Computed values

| compound | space group | method | result |
|---|---|---|---|
| LaSc5 | Cm, no. 8 | r²SCAN | energy above the hull (EAH) 65 meV/atom; atomisation energy per atom 3.95 eV per atom; D(EF) 1.06 per eV per atom; γ_band 14.94 mJ/(mol K²); mass density 3.74 g cm⁻³ |
| Sc6CuTe2 | P-62m, no. 189 | r²SCAN | energy above the hull (EAH) 0.0 meV/atom; atomisation energy per atom 4.31 eV per atom; D(EF) 0.93 per eV per atom; γ_band 19.80 mJ/(mol K²); mass density 4.95 g cm⁻³; E_form (SOC) -0.681 eV per atom |
| ScIrPtGa | Pmmm, no. 47 | r²SCAN | energy above the hull (EAH) 61 meV/atom; atomisation energy per atom 5.85 eV per atom; D(EF) 0.40 per eV per atom; γ_band 3.76 mJ/(mol K²); mass density 13.45 g cm⁻³; E_form (SOC) -0.907 eV per atom |
| AgAl2 | P4/nmm, no. 129 | r²SCAN | energy above the hull (EAH) 10 meV/atom; atomisation energy per atom 3.37 eV per atom; D(EF) 0.28 per eV per atom; γ_band 1.98 mJ/(mol K²); mass density 5.51 g cm⁻³ |
| Zr2Ti2C3 | C2/m, no. 12 | r²SCAN | energy above the hull (EAH) 15 meV/atom; atomisation energy per atom 7.15 eV per atom; D(EF) 0.38 per eV per atom; γ_band 6.23 mJ/(mol K²); mass density 5.56 g cm⁻³ |
| Sr3Co2Sn7 | Cmmm | r²SCAN | energy above the hull (EAH) 92 meV/atom; atomisation energy per atom 3.50 eV per atom; D(EF) 0.54 per eV per atom; γ_band 15.1 mJ/(mol K²); mass density 6.55 g cm⁻³; E_form (SOC) -0.361 eV per atom |
| CuZn7 | Fm-3m, no. 225 | r²SCAN | energy above the hull (EAH) 55 meV/atom; atomisation energy per atom 1.77 eV per atom; D(EF) 0.30 per eV per atom; γ_band 5.68 mJ/(mol K²); mass density 7.93 g cm⁻³ |
| TaTe5 | Cmcm, no. 63 | r²SCAN+rVV10 | energy above the hull (EAH) 67 meV/atom; atomisation energy per atom 3.66 eV per atom; D(EF) 0.47 per eV per atom; γ_band 6.72 mJ/(mol K²); mass density 7.19 g cm⁻³; E_form (SOC) -0.175 eV per atom |
| MnFeSi2 | P4/mmm | r²SCAN | energy above the hull (EAH) 119 meV/atom; atomisation energy per atom 4.52 eV per atom; D(EF) 0.45 per eV per atom; γ_band 4.24 mJ/(mol K²); mass density 6.66 g cm⁻³ |
| ScVB3 | Cmcm, no. 63 | r²SCAN | energy above the hull (EAH) 102 meV/atom; atomisation energy per atom 6.26 eV per atom; D(EF) 0.38 per eV per atom; γ_band 4.45 mJ/(mol K²); mass density 4.46 g cm⁻³ |
| CaCo5P3 | Cmcm, no. 63 | r²SCAN | energy above the hull (EAH) 31 meV/atom; atomisation energy per atom 4.60 eV per atom; D(EF) 0.34 per eV per atom; γ_band 7.20 mJ/(mol K²); mass density 6.23 g cm⁻³ |
| NiPd8Ga2 | C2/m, no. 12 | r²SCAN | energy above the hull (EAH) 48 meV/atom; atomisation energy per atom 4.25 eV per atom; D(EF) 0.55 per eV per atom; γ_band 14.3 mJ/(mol K²); mass density 10.93 g cm⁻³ |
| ZrTaCo2Ir2Zn2 | P-4m2, no. 115 | r²SCAN | energy above the hull (EAH) 38 meV/atom; atomisation energy per atom 5.52 eV per atom; D(EF) 0.28 per eV per atom; γ_band 5.20 mJ/(mol K²); mass density 12.94 g cm⁻³; E_form (SOC) -0.477 eV per atom |
| Er6Cu16Al7 | Fm-3m, no. 225 | r²SCAN | energy above the hull (EAH) 0.0 meV/atom; D(EF) 0.45 per eV per atom; γ_band 31.0 mJ/(mol K²); mass density 8.14 g cm⁻³ |
| RuN2 | Pnnm, no. 58 | r²SCAN | energy above the hull (EAH) 270 meV/atom; atomisation energy per atom 5.03 eV per atom; D(EF) 0.34 per eV per atom; γ_band 2.40 mJ/(mol K²); mass density 7.96 g cm⁻³ |
| Y2Cu4GaSi3 | P-4m2 | r²SCAN | energy above the hull (EAH) 21 meV/atom; atomisation energy per atom 4.64 eV per atom; D(EF) 0.29 per eV per atom; γ_band 6.7 mJ/(mol K²); mass density 6.16 g cm⁻³ |
| MoICl3 | Cc, no. 9 | r²SCAN+U+rVV10 | energy above the hull (EAH) 172 meV/atom; D(EF) 0.13 per eV per atom; γ_band 1.50 mJ/(mol K²); mass density 4.03 g cm⁻³; E_form (SOC) -0.878 eV per atom |
| Ti5Co4Al | P4/mmm, no. 123 | r²SCAN | energy above the hull (EAH) 28 meV/atom; atomisation energy per atom 4.99 eV per atom; D(EF) 0.49 per eV per atom; γ_band 11.6 mJ/(mol K²); mass density 6.00 g cm⁻³ |
| Mg2Ag8In | Imm2, no. 44 | r²SCAN | energy above the hull (EAH) 43 meV/atom; atomisation energy per atom 2.69 eV per atom; D(EF) 0.28 per eV per atom; γ_band 7.2 mJ/(mol K²); mass density 8.40 g cm⁻³ |
| Th6Cd23 | Fm-3m, no. 225 | r²SCAN | energy above the hull (EAH) 18 meV/atom; atomisation energy per atom 2.24 eV per atom; D(EF) 0.41 per eV per atom; γ_band 27.8 mJ/(mol K²); mass density 9.59 g cm⁻³; E_form (SOC) -0.160 eV per atom |
| Zr8C3Bi2N3 | P-3m1, no. 164 | r²SCAN | energy above the hull (EAH) 98 meV/atom; atomisation energy per atom 6.63 eV per atom; D(EF) 0.36 per eV per atom; γ_band 13.6 mJ/(mol K²); mass density 8.26 g cm⁻³; E_form (SOC) -1.162 eV per atom |
| AgInGa | F-43m | r²SCAN | energy above the hull (EAH) 68 meV/atom; atomisation energy per atom 2.67 eV per atom; D(EF) 0.33 per eV per atom; γ_band 2.34 mJ/(mol K²); mass density 7.40 g cm⁻³ |
| Sr4Rh | Cmce | r²SCAN+rVV10 | energy above the hull (EAH) 6 meV/atom; atomisation energy per atom 2.86 eV per atom; D(EF) 0.69 per eV per atom; γ_band 8.15 mJ/(mol K²); mass density 3.43 g cm⁻³ |
| Sc3Pt2CuIn3 | P-62m, no. 189 | r²SCAN | energy above the hull (EAH) 0.0 meV/atom; atomisation energy per atom 4.72 eV per atom; D(EF) 0.38 per eV per atom; γ_band 8.19 mJ/(mol K²); mass density 9.15 g cm⁻³; E_form (SOC) -0.875 eV per atom |